Calculated properties

According to r2SCAN, tetragonal La2Ni4CuAs3 [P-4m2, tetragonal] has a mean interband ε2 from 800 to 2500 nm of 29.

According to PBEsol, γ''-NbNi3 [I4/mmm] (-0.5% uniaxial strain along [110]) (remark: without LO-TO splitting) has a highest zone-center phonon of 251 cm⁻¹.

According to r2SCAN, hexagonal TaNb2AlB8 [P6/mmm, hexagonal] has an absorption of a small sphere in water (400 to 700 nm) of 15 μm²/μm³ and an absorption of a small sphere in water (700 to 1350 nm) of 4.2 μm²/μm³.

According to r2SCAN, orthorhombic Hf2SnSiO8 [Imm2, orthorhombic] has a hole mass (harmonic mean over directions) of 1.694 m_e.

According to LDA, a (11-20) slab of hexagonal Ba2TlPCl2 [P-6m2, hexagonal] (4.4 Å thick layer) has a surface electron affinity of 2.8 eV.

According to r2SCAN+rVV10, CaN2Cl2 [C2/m] has a mean Bader basin volume (Ca) of 13.2 Å³, a mean Bader basin volume (N) of 19.4 Å³ and a mean Bader basin volume (Cl) of 34.6 Å³.

According to r2SCAN, recoil-free γ-ray resonance absorption by tin-119 in tetragonal Ru2HfSn [P4/mmm, tetragonal] has an isomer shift against CaSnO3 or SnO2 (Sn) of 1.16 mm/s, a quadrupole splitting (Sn) of -0.71 mm/s, a field gradient Vzz (Sn) of 8.53 ×10²¹ V/m² and a field gradient's asymmetry (Sn) of 0.00.

At the r2SCAN level, a neutral vacant Pt site (site 5 of 5) in tetragonal MgHfPt14 [P4/mmm, tetragonal] (periodic cell with 32 atoms) shows a mean outward shift of the defect site's first shell of neighbours of -0.053 Å and a largest shift of a host atom of 0.103 Å.

According to r2SCAN+U, monoclinic WO(PO4) [C2/c, monoclinic] has a mean Bader basin volume (W) of 9.7 Å³, a mean Bader basin volume (P) of 2.7 Å³ and a mean Bader basin volume (O) of 14.7 Å³.

At the PBEsol level, La3Cu2Ge4 [C2/m] shows a density of states within about 0.2 eV of the Fermi level of 0.436 states/eV per atom.

According to PBEsol+DMFT, rhombohedral CoCu [R-3m, rhombohedral] has a largest lasting moment of a d shell in the paramagnet of 0.771 μB, a largest instantaneous moment of a d shell of 1.598 μB and a mass enhancement of the quasiparticles of 2.119.

According to r2SCAN, Sr4PdIn3 [Pmm2] (remark: metallic, and in good metals electrons carry most of the heat) has a bulk over shear modulus of 1.99, a longitudinal sound speed of 3.18 km/s, a transverse sound speed of 1.74 km/s, a mean sound speed of 1.94 km/s, a Debye temperature of 178 K and a minimum lattice thermal conductivity of 0.35 W/(m K).

At the r2SCAN+rVV10 level, C14H18Fe [P-1] shows an energy above hull of 126 meV/atom, a cohesive energy of 4.74 eV/atom and a density of 1.50 g/cm³.

According to r2SCAN, tetragonal Ca2ZnGa7 [P-4m2, tetragonal] has a formation energy of -0.4 eV per atom.

At the r2SCAN level, Ag12Au6Al [R-3] shows a mean Bader basin volume (Ag) of 17.5 Å³, a mean Bader basin volume (Au) of 20.1 Å³ and a mean Bader basin volume (Al) of 7.5 Å³.

According to r2SCAN, monoclinic KFeSe2 [C2/c, monoclinic] (-0.75% biaxial strain parallel to (001)) has a lattice constant a of 7.293 Å, a lattice constant b of 11.68 Å, a lattice constant c of 5.667 Å, a density of 3.795 g/cm³, a mean distance to the nearest neighbour of 2.622 Å and a shortest distance from K to its first shell of neighbours of 3.423 Å.